Q: What does r2SCAN give for Na3BO3 (space group P2_1/c)?
A: The B–O nearest-neighbor distance is 1.39 Å and the Na–O nearest-neighbor distance is 2.26 Å.

Task: estimate the r2SCAN result for the Sc-Mo-Fe compound ScMoFe (space group Imma).
Answer: nearest-neighbour Mo–Mo distance 2.56 Å, Mo–Fe nearest-neighbor distance 2.60 Å and Sc–Fe nearest-neighbor distance 3.02 Å

Task: estimate the r2SCAN result for the Ti-Pd compound TiPd3 (space group P6_3/mmc).
Answer: Ti–Pd nearest-neighbor distance 2.74 Å

Task: estimate the r2SCAN result for the Ba-Ir-Al compound BaIrAl2 (space group R-3m).
Answer: Ir–Al nearest-neighbor distance 2.54 Å and Ba–Al nearest-neighbor distance 3.48 Å